Computed values

Compound  Symmetry  Case  Theory  Remark  Result  measured
Co2PtSiO4  Fmm2, #42  -  PET-OMat-S (machine-learned potential)  -  minimum optical phonon frequency ω_min at the Γ point (imaginary modes negative) 52.85 cm⁻¹  -
ordered NbSe1.5S0.5  P-6m2, #187  -  r2SCAN+rVV10  -  elastic constant C11 158 GPa; elastic constant C12 52.9 GPa; elastic constant C13 9.3 GPa; elastic constant C33 48.4 GPa; elastic constant C44 9.2 GPa  -
Li2ZnBr4  Pnma  -  DFT-r2SCAN  -  Zn-site Vzz -1.32 ×10²¹ V/m²; EFG asymmetry parameter η at the Zn site 0.40; magnitude of the Zn quadrupole coupling constant 3.91 MHz; frequency of the uppermost Zn NQR line 1.14 MHz  -
CaF2-type platinum dialuminide  -  -  DFT-HSE06  without LO-TO splitting  ω_max(Γ) 296 cm⁻¹  -
Fm-3m Co2MnSi(110)/P4/mmm TiAl(110) interface  -  -  r2SCAN+rVV10  -  interface separation energy 3.72 J/m^2; minimum interfacial distance 2.44 Å; contact potential difference Φ(Co2MnSi) − Φ(TiAl) 0.57 eV  -
zirconium sulphate  Pnma, #62  -  G0W0 with the Bethe-Salpeter equation (from r2SCAN)  -  calculated G0W0+BSE optical gap 5.62 eV; lowest G₀W₀-BSE excitation energy at Q = 0 5.63 eV; calculated exciton binding energy included in the optical gap 1.08 eV  -
Mg(0001) on YOF(0001) (rhombohedral oxyfluoride structure)  -  -  r2SCAN+rVV10  this method failed a lab check: a work of adhesion's change between two substrates  work of interfacial separation per unit area 0.30 J/m^2; metal–substrate work of adhesion Wa (not exceeding 2σ_metal) 0.30 J/m^2; contact angle (CA) 123 deg  -
Cd5SSeTe3  R3m, #160  -  PET-OMAD-S (machine-learned potential)  -  minimum optical phonon frequency ω_min at the Γ point (imaginary modes negative) 20.15 cm⁻¹  -
dibarium trisilicate  P21, #4  N-for-O substitution, Wyckoff position 2a (0.5, 0.36, 0.71)  r2SCAN with HSE06 band edges  -  (0/1+) charge transition level above the VBM 0.06 eV; (0/1+) charge transition level below the CBM 6.22 eV; (1−/0) charge transition level above the VBM 2.17 eV; (1−/0) charge transition level below the CBM 4.12 eV  -
isoferroplatinum (FePt3)  -  (110) slab, FePt-terminated, with 2 Pt beneath  DFT-r2SCAN  -  E_vac − EF 4.62 eV  -
Y5GaTe5  C2/m  -  DFT-HSE06  -  net spin moment 0.00 μ_B/atom  -
NiIr5S8  F-43m, #216  -  DFT-r2SCAN  -  C_abs/V of a small sphere in water (400–700 nm) 11 μm²/μm³; C_abs/V of a small sphere in water (700–1350 nm) 11 μm²/μm³  -
Ag6Au  R-3m, #166  -  DFT-r2SCAN  elastically unstable  crystal density 11.5 g cm⁻³  -
Rb6ReP4  P63mc  -  r2SCAN+rVV10  -  average partial charge on rubidium by Bader partitioning 0.70 e; average partial charge on rhenium by Bader partitioning 0.52 e; average partial charge on phosphorus by Bader partitioning -1.16 e  -
Li2CeAlH8  P-1, #2  -  DFT-r2SCAN  -  electron effective mass me* at 11° from c 13 m_0; me* at 20° from [1−10] 30 m_0; me* at 22° from [110] 36 m_0  -
magnesium metagermanate ilmenite (10-11)  -  12.3 Å thick layer  SCAN  -  surface ionization energy 6.25 eV  -
Zr6NiSi2  P-62m, #189  -  DFT-r2SCAN  -  CIE 1976 lightness 79; CIELAB a* (+ red, − green) -5; CIE b* 5; colour coordinate C* (CIELAB) 7  -
Cu2CdHfSe4  P1  -  DFT (LDA)  doubtful: it includes the strain energy of another functional's geometry  total-energy difference E − E(ordered I-42m) 65.81 meV atom⁻¹  -
FeIn8(PF6)7F6  P1, #1  -  DFT-r2SCAN  -  E_form -2.60 eV per atom  -
Ti2V2W3  R-3m, #166  -  DFT-r2SCAN  -  Ti 3d projected DOS at the Fermi level (states/eV per Ti atom) 0.87; V 3d projected DOS at the Fermi level (states/eV per V atom) 0.95; W 5d projected DOS at the Fermi level (states/eV per W atom) 0.44  -
CaHf2Zr3N6  C2/m, #12  -  DFT-r2SCAN  -  unscreened plasma energy of the conduction electrons 4.92 eV; lowest bare plasma energy over all polarisations 4.29 eV; energy of the lowest plasmon mode 2.69 eV; spectral width of the transmission window above the plasmon 0.20 eV; localized surface plasmon resonance quality factor −ε1/ε2 at 633 nm 3.6; αs (opaque sample) 26 %  -
RbK2AgF4  Cmcm, #63  -  DFT-r2SCAN  -  average atomic basin volume of rubidium from Bader analysis 26.5 Å3; average atomic basin volume of potassium from Bader analysis 19.3 Å3; average atomic basin volume of silver from Bader analysis 20.6 Å3; average atomic basin volume of fluorine from Bader analysis 17.7 Å3  -
Sr6Y2Ga4O15  C2, #5  O monovacancy, 4c site (0.07, 0.64, 0.69), most favorable growth conditions for this defect  r2SCAN with HSE06 band edges  further charges may be stable; From another starting structure this defect rearranged the whole cell, so a lower form exists, its energies are upper limits, and its levels may be wrong  defect formation energy at the valence band maximum (q = +1) -2.49 eV; defect formation energy at the valence band maximum (q = 0) 0.53 eV  -
boron subphosphide  R-3m, #166  -  DFT-r2SCAN  -  electronic band gap at 300 K from the r2SCAN meta-GGA 2.48 eV  band gap = 3.3 eV (boron carbide type, 300 K, indirect, E perpendicular to c, optical absorption)